Computed values

crystal; space group; theory; Sommerfeld coefficient [mJ/(mol K²)]
Cs2MoBr6 (cesium molybdenum bromide); P-3m1, No. 164; PBEsol+DMFT; 126.99
intermetallic TiW7; P4/mmm, No. 123; PBEsol+DMFT; 6.912